Simulation summary

With r2SCAN, we obtain for BaLaBiO4 [Imma] a hull distance of 111 meV/atom, a cohesive energy of the solid of 5.35 eV atom⁻¹, a ρ of 6.51 g cm⁻³ and a formation energy with SOC of -2.479 eV atom⁻¹. Calculations on Er₂MgSe₄ spinel with r2SCAN+rVV10 (remark: 4f levels left out) yield a hull distance of 4 meV/atom and a ρ of 5.91 g cm⁻³. With r2SCAN+rVV10, we obtain for C₁₈H₁₅BrF₃NO [P1, no. 1] a hull distance of 237 meV/atom, a cohesive energy of the solid of 5.01 eV atom⁻¹ and a ρ of 1.68 g cm⁻³. Calculations on Na3Pa3UN8 [R-3m] with r2SCAN yield a hull distance of 60 meV/atom, a cohesive energy of the solid of 5.81 eV atom⁻¹, a ρ of 7.53 g cm⁻³ and a formation energy with SOC of -1.438 eV atom⁻¹. With r2SCAN+rVV10, we obtain for TlAcSn₂Cl₈ [P1̄, no. 2] a hull distance of 68 meV/atom, a cohesive energy of the solid of 3.71 eV atom⁻¹, a ρ of 4.83 g cm⁻³ and a formation energy with SOC of -1.724 eV atom⁻¹. With r2SCAN, we obtain for LaHfTa3O11 [C2] a hull distance of 0.0 meV/atom, a cohesive energy of the solid of 7.50 eV atom⁻¹, a ρ of 8.08 g cm⁻³ and a formation energy with SOC of -3.408 eV atom⁻¹. With r2SCAN+rVV10, we obtain for CsRbGd₂Te₄ [P6̄m2, no. 187] a hull distance of 1 meV/atom, a cohesive energy of the solid of 4.16 eV atom⁻¹, a ρ of 5.64 g cm⁻³ and a formation energy with SOC of -1.633 eV atom⁻¹. With r2SCAN+rVV10, we obtain for C12H18Cu4I4N4 [P-1] a hull distance of 170 meV/atom, a cohesive energy of the solid of 4.32 eV atom⁻¹, a ρ of 3.33 g cm⁻³ and a formation energy with SOC of -0.128 eV atom⁻¹. Calculations on CsLiHgF₄ [P2₁/m, no. 11] with r2SCAN yield a hull distance of 60 meV/atom, a cohesive energy of the solid of 3.31 eV atom⁻¹, a ρ of 5.86 g cm⁻³ and a formation energy with SOC of -2.412 eV atom⁻¹. With r2SCAN+U, we obtain for Mn₂Si(P₂O₇)₂ [C2/c, no. 15] a hull distance of 0.0 meV/atom and a ρ of 3.07 g cm⁻³. Calculations on Cs₂FeMoS₄ [Fddd, no. 70] with r2SCAN+rVV10 yield a hull distance of 15 meV/atom, a cohesive energy of the solid of 4.21 eV atom⁻¹ and a ρ of 3.85 g cm⁻³. With r2SCAN, we obtain for NaGe₂N₃ [Cmc2₁, no. 36] a hull distance of 0.0 meV/atom, a cohesive energy of the solid of 4.21 eV atom⁻¹ and a ρ of 4.78 g cm⁻³. Calculations on C₂₆H₁₆N₈O₂ [P1̄, no. 2] with r2SCAN+rVV10 yield a hull distance of 307 meV/atom, a cohesive energy of the solid of 5.37 eV atom⁻¹ and a ρ of 1.51 g cm⁻³. Calculations on Al₂VBr₈ [C2/m, no. 12] with r2SCAN+U+rVV10 yield a hull distance of 7 meV/atom and a ρ of 3.72 g cm⁻³. With r2SCAN+U, we obtain for GaNbVO₆ [P4₂nm, no. 102] a hull distance of 31 meV/atom and a ρ of 5.45 g cm⁻³. Calculations on CsHS2O7 [P-1] with r2SCAN yield a hull distance of 0.0 meV/atom, a cohesive energy of the solid of 4.14 eV atom⁻¹ and a ρ of 2.91 g cm⁻³. Calculations on guanine (C₅H₅N₅O) [P2₁/c, no. 14] with r2SCAN+rVV10 yield a hull distance of 152 meV/atom, a cohesive energy of the solid of 4.99 eV atom⁻¹ and a ρ of 1.72 g cm⁻³. Calculations on LaCuTe₂ [P2₁/c, no. 14] with r2SCAN+rVV10 yield a hull distance of 45 meV/atom, a cohesive energy of the solid of 4.53 eV atom⁻¹, a ρ of 6.85 g cm⁻³ and a formation energy with SOC of -1.179 eV atom⁻¹. With r2SCAN+rVV10, we obtain for ordered Rb₁.₅Li₁.₅As [R3̄m, no. 166] a hull distance of 30 meV/atom, a cohesive energy of the solid of 2.29 eV atom⁻¹ and a ρ of 2.91 g cm⁻³. With r2SCAN+rVV10, we obtain for C₁₀H₁₀Br₂Cl₄N₂O₂U [C2/m, no. 12] a hull distance of 200 meV/atom, a cohesive energy of the solid of 4.76 eV atom⁻¹, a ρ of 2.70 g cm⁻³ and a formation energy with SOC of -0.566 eV atom⁻¹. With r2SCAN+rVV10, we obtain for Tl₂BiPuS₄ [P2/m, no. 10] a hull distance of 0.0 meV/atom, a cohesive energy of the solid of 3.92 eV atom⁻¹, a ρ of 7.65 g cm⁻³ and a formation energy with SOC of -0.922 eV atom⁻¹. With r2SCAN+rVV10, we obtain for C₄H₁₄Al₂N₂O₁₀P₂ [P2₁/c, no. 14] a hull distance of 71 meV/atom, a cohesive energy of the solid of 4.72 eV atom⁻¹ and a ρ of 2.17 g cm⁻³. Calculations on Cs₆Au₂IBr₃ [C2/m, no. 12] with r2SCAN+rVV10 yield a hull distance of 70 meV/atom, a cohesive energy of the solid of 2.88 eV atom⁻¹, a ρ of 4.47 g cm⁻³ and a formation energy with SOC of -1.342 eV atom⁻¹. Calculations on RbPaOSe2 [P21/m] with r2SCAN+rVV10 yield a hull distance of 62 meV/atom, a cohesive energy of the solid of 5.38 eV atom⁻¹, a ρ of 5.55 g cm⁻³ and a formation energy with SOC of -2.196 eV atom⁻¹. With r2SCAN+rVV10, we obtain for CsCl-type rubidium chloride a hull distance of 0.0 meV/atom, a cohesive energy of the solid of 3.35 eV atom⁻¹ and a ρ of 3.42 g cm⁻³. Measurements on RbCl (Fm-3m) find a cohesive energy of 639 kJ/mol (heats of formation). Measurements on RbCl (NaCl type, Fm-3m) find a density of 2.76 g/cm³. Calculations on ordered Cd₀.₇₅Zn₀.₂₅Te [P4̄3m, no. 215] with r2SCAN+rVV10 yield a hull distance of 8 meV/atom, a cohesive energy of the solid of 2.47 eV atom⁻¹, a ρ of 5.77 g cm⁻³ and a formation energy with SOC of -0.505 eV atom⁻¹. Calculations on beta-sodium titanium pyrophosphate with r2SCAN+U yield a hull distance of 0.0 meV/atom and a ρ of 3.05 g cm⁻³. Calculations on CsTiSe₂S [P1̄, no. 2] with r2SCAN+rVV10 yield a hull distance of 4 meV/atom, a cohesive energy of the solid of 4.22 eV atom⁻¹ and a ρ of 4.08 g cm⁻³. With r2SCAN+rVV10, we obtain for CsCl-type TlI [Pm-3m] a hull distance of 9 meV/atom, a cohesive energy of the solid of 2.62 eV atom⁻¹, a ρ of 7.50 g cm⁻³ and a formation energy with SOC of -0.629 eV atom⁻¹. Experiment gives it a cohesive energy of 98.9 kcal/mol (CsCl type) and a density of 7.37 g/cm³ (high-temperature cubic, powder, 293 K, X-ray density, X-ray diffraction). Experiment gives TlI (Cmcm) a formation enthalpy of -0.6441 eV/atom (298 K). With r2SCAN, we obtain for BaO₃ [Aea2, no. 41] a hull distance of 103 meV/atom, a cohesive energy of the solid of 4.11 eV atom⁻¹ and a ρ of 4.59 g cm⁻³. With r2SCAN, we obtain for Ba₂Ir₄Si₅ [Cmcm, no. 63] a hull distance of 42 meV/atom, a cohesive energy of the solid of 5.92 eV atom⁻¹, a ρ of 9.40 g cm⁻³ and a formation energy with SOC of -0.818 eV atom⁻¹. Calculations on GaAlSeS [P3m1, no. 156] with r2SCAN+rVV10 yield a hull distance of 67 meV/atom, a cohesive energy of the solid of 3.97 eV atom⁻¹ and a ρ of 3.71 g cm⁻³.